| crystal | space group | method | remark | maximum zone-center phonon frequency (no LO-TO splitting) [cm-1] |
|---|---|---|---|---|
| IrGa | Pnma | PBEsol | without LO-TO splitting | 258 |
| Ba2AlNbO6 | Fm-3m, #225 | PBEsol | without LO-TO splitting | 760 |